{"formula": "TaMnFeGe", "sg": "No. 216", "xc": "r2SCAN shifted to the HSE06 gap", "optical absorption coefficient for vertical transitions at a wavelength of 589 nm [per μm]": 4.6, "η_max of an ideal 0.5 μm thick solar cell (direct transitions only) [%]": 13.4}
{"formula": "Cs2PuBr6", "sg": "Fm-3m", "xc": "r2SCAN+rVV10 shifted to the HSE06 gap", "optical absorption coefficient for vertical transitions at a wavelength of 589 nm [per μm]": 0.00, "η_max of an ideal 0.5 μm thick solar cell (direct transitions only) [%]": 7.8}